DFT results

Formula & Symmetry & Method & Result \\
\hline
K4U3MoO12 & I4/mmm, #139 & r2SCAN+U & effective hole mass parallel to the ab plane 45 mₑ; hole effective mass along [001] 37 mₑ \\
LiCa2Fe2N3 & C2/c, #15 & r2SCAN meta-GGA & effective mass of holes at an angle of 5° to [10−1] 0.42 mₑ; hole effective mass along b 2.3 mₑ; effective mass of holes at an angle of 5° to [101] 5.4 mₑ \\
Tl2PuO2F4 & C2/m, #12 & r2SCAN meta-GGA & hole effective mass along b 26 mₑ \\
C16H13ClO3S & P-1, #2 & r2SCAN+rVV10 & m*_h,a 2.0 mₑ \\
MgInMoO4 & Imma, #74 & r2SCAN+U & hole effective mass along b 2.4 mₑ; hole effective mass along [001] 13 mₑ; m*_h,a 16 mₑ \\
CrTiVS4 & Cm & r2SCAN meta-GGA & hole effective mass along b 0.92 mₑ; hole eff. mass (13° from c) 2.5 mₑ; hole mass 13° off the bc-plane normal 4.2 mₑ \\
Ba2Co3F10 & C2/m, #12 & r2SCAN+U & hole effective mass along b 22 mₑ \\
RbCrMo2O8 & P-3m1, #164 & r2SCAN+U & effective hole mass parallel to the ab plane 3.3 mₑ \\
Ba3GaBi3 & Cmce, #64 & r2SCAN+rVV10 & hole effective mass along [001] 0.23 mₑ; hole effective mass along b 0.54 mₑ; m*_h,a 0.95 mₑ \\
ordered Mg0.75Zn0.25O & R-3m, #166 & r2SCAN meta-GGA & effective hole mass parallel to the ab plane 2.2 mₑ; hole effective mass along [001] 32 mₑ \\
SrAgSeBr & R-3m & r2SCAN+rVV10 & effective hole mass parallel to the ab plane 1.6 mₑ; hole effective mass along [001] 16 mₑ \\
Pr2Te4O11 & C2/c, #15 & r2SCAN meta-GGA & hole effective mass perpendicular to the ab plane 1.1 mₑ; hole effective mass along b 2.8 mₑ; m*_h,a 4.9 mₑ \\